First-principles data

Crystal, Theory, Remark, Result
"Si (001)/Cr₃Si interface, with segregated Zn", r2SCAN with HSE06 band edges, this method failed its lab check, n-type Schottky barrier height 0.64 eV; p-type Schottky barrier height 0.48 eV
Re(0001) on Ti-ended PbTiO3(100) (tetragonal perovskite structure), r2SCAN+rVV10 with HSE06 band edges, -, n-type Schottky barrier height 0.79 eV
SiGe (110)/TaSn₂ interface, r2SCAN with HSE06 band edges, this method failed its lab check, n-type Schottky barrier height 0.71 eV; p-type Schottky barrier height 0.32 eV
Dy on BP(110), r2SCAN with HSE06 band edges, this method failed a lab check: a barrier's change between two contacts on one III–V crystal; this method failed a lab check: a barrier's change between two nitrides or other such compounds on Si or Ge; 4f levels left out, n-type Schottky barrier height 1.28 eV; p-type Schottky barrier height 0.665 eV